We ran r²SCAN with the coupling to phonons on Ba4Ag3Zn in Pmm2 and found that its Sommerfeld coefficient γ in r2SCAN is 21.02 mJ/(mol K²). We ran r²SCAN with the coupling to phonons on Hf3ZrN2 in Pm, no. 6 and found that its Sommerfeld coefficient γ in r2SCAN is 8.22 mJ/(mol K²). When perovskite LaPdO3 is calculated with r²SCAN with the coupling to phonons, the Sommerfeld coefficient γ in r2SCAN is 7.51 mJ/(mol K²). We ran r²SCAN with the coupling to phonons on La4Ir2I3 in P-3m1, no. 164 and found that its Sommerfeld coefficient γ in r2SCAN is 24.01 mJ/(mol K²).